Calculated properties

yttrium rhodium phosphide (Y$_{2}$Rh$_{6}$P) (Fm$\bar{3}$m) by r²SCAN => modulus of elasticity in shear 57.9 GPa, E-modulus 157 GPa, Poisson's ratio (μ) 0.36, D$_{calc}$ 9.41 g/cc, bulk modulus 183 GPa, universal anisotropic index 0.07
barium cadmium arsenide (Ba$_{3}$Cd$_{2}$As$_{4}$) (C2/m) by r2SCAN+rVV10 => modulus of elasticity in shear 27.6 GPa, E-modulus 68.9 GPa, Poisson's ratio (μ) 0.25, D$_{calc}$ 5.87 g/cc, bulk modulus 45.9 GPa, universal anisotropic index 0.31
Ag$_{8}$MnGa$_{7}$O$_{8}$SeS$_{7}$ (P1) by r²SCAN => modulus of elasticity in shear 15 GPa, E-modulus 40 GPa
lanthanum tungsten oxide (La$_{2}$WO$_{6}$) (P2$_{1}$2$_{1}$2$_{1}$) by r²SCAN => modulus of elasticity in shear 47.2 GPa, E-modulus 125 GPa, Poisson's ratio (μ) 0.32, D$_{calc}$ 6.92 g/cc, bulk modulus 119 GPa, universal anisotropic index 0.07
Mg-Ir compound Mg$_{11}$Ir$_{2}$ (I$\bar{4}$3m) by r²SCAN => modulus of elasticity in shear 35.7 GPa, E-modulus 89.9 GPa, Poisson's ratio (μ) 0.26, D$_{calc}$ 4.37 g/cc, bulk modulus 62.6 GPa, universal anisotropic index 0.09
sulvanite-type Cu$_{3}$VSe$_{4}$ by GGA-PBEsol => modulus of elasticity in shear 24 GPa, E-modulus 59 GPa
Pd-Pt-Ga compound PdPtGa (Pnma) by r²SCAN => modulus of elasticity in shear 47 GPa, E-modulus 129 GPa
magnesium copper germanide (Mg$_{3}$Cu$_{8}$Ge) (R3m) by r²SCAN => modulus of elasticity in shear 39.7 GPa, E-modulus 106 GPa, Poisson's ratio (μ) 0.34, D$_{calc}$ 6.57 g/cc, bulk modulus 110 GPa, universal anisotropic index 0.48
Pd-Cu-Zn compound Pd$_{2}$CuZn$_{9}$ (P$\bar{1}$) by r²SCAN => modulus of elasticity in shear 28.8 GPa, E-modulus 79.7 GPa, Poisson's ratio (μ) 0.38, D$_{calc}$ 8.65 g/cc, bulk modulus 115 GPa, universal anisotropic index 8.6
Mn-Cu-Al compound MnCuAl$_{2}$ (P4/mmm) by r²SCAN => modulus of elasticity in shear 66 GPa
potassium ruthenium molybdenum oxide (KRu$_{3}$Mo$_{2}$O$_{14}$) (R$\bar{3}$m) by r2SCAN+U => modulus of elasticity in shear 33 GPa, E-modulus 78 GPa
Nb-Ag-Zn compound NbAgZn$_{2}$ (P4/mmm) by r²SCAN => modulus of elasticity in shear 53.4 GPa, E-modulus 141 GPa, Poisson's ratio (μ) 0.32, D$_{calc}$ 8.77 g/cc, bulk modulus 130 GPa, universal anisotropic index 1.4
rubidium cobalt fluoride (Rb$_{2}$CoF$_{6}$) (Fm$\bar{3}$m) by r2SCAN+U => modulus of elasticity in shear 9.5 GPa, E-modulus 25.0 GPa, Poisson's ratio (μ) 0.31, D$_{calc}$ 3.82 g/cc, bulk modulus 21.8 GPa, universal anisotropic index 0.09
Sc3TlN (Pm-3m) by r²SCAN => modulus of elasticity in shear 88 GPa, E-modulus 210 GPa
barium rhodium niobium oxide (BaRhNbO$_{6}$) (C2) by r²SCAN => modulus of elasticity in shear 35.0 GPa, E-modulus 91.2 GPa, Poisson's ratio (μ) 0.30, D$_{calc}$ 5.23 g/cc, bulk modulus 71.4 GPa, universal anisotropic index 1.1
hafnium molybdenum oxide (Hf$_{5}$Mo$_{3}$O$_{19}$) (P$\bar{1}$) by r²SCAN => modulus of elasticity in shear 63 GPa, E-modulus 160 GPa